DFT results

Task: estimate the DFT-r2SCAN result for Ti6CN2 [P4_2/mnm, No. 136].
Answer: phonon energy below which half of the resistivity at 77 K lies 26 meV

Q: What does DFT-r2SCAN give for Mg4In2N (magnesium indium nitride) [I4_1/amd, No. 141]?
A: The phonon energy below which half of the resistivity at 77 K lies is 12 meV.

Q: What does DFT-r2SCAN give for ordered Zr0.75Ti0.25N [R-3m, No. 166]?
A: The phonon energy below which half of the resistivity at 77 K lies is 20 meV.

Q: What does DFT-r2SCAN give for FeSi [Pm-3m]?
A: The phonon energy below which half of the resistivity at 77 K lies is 13 meV.

Q: What does DFT-r2SCAN give for Mg2Ga [P-62c]?
A: The phonon energy below which half of the resistivity at 77 K lies is 7.9 meV.

Task: estimate the DFT-r2SCAN result for ZrNb3C4 [R-3m].
Answer: phonon energy below which half of the resistivity at 77 K lies 17 meV

Q: What does DFT-r2SCAN give for the Y-Ru-Ir-In compound Y2RuIrIn [Imm2, No. 44]?
A: The phonon energy below which half of the resistivity at 77 K lies is 11 meV.

Q: What does PBEsol + SOC give for BaRh2Sn2 [I4/mmm]?
A: The phonon energy below which half of the resistivity at 77 K lies is 7.3 meV.

Q: What does DFT-r2SCAN give for CaZnSi [P63/mmc]?
A: The phonon energy below which half of the resistivity at 77 K lies is 20 meV.

Task: estimate the DFT-r2SCAN result for CaLaAgSi3 (calcium lanthanum silver silicide) [Fmmm, No. 69].
Answer: phonon energy below which half of the resistivity at 77 K lies 14 meV

Q: What does DFT-r2SCAN give for the Sc-Mg-Ga compound Sc2MgGa2 [P4/mbm, No. 127]?
A: The phonon energy below which half of the resistivity at 77 K lies is 16 meV.

Q: What does DFT-r2SCAN give for the Ca-Cu-In compound CaCu4In [F-43m, No. 216]?
A: The phonon energy below which half of the resistivity at 77 K lies is 13 meV.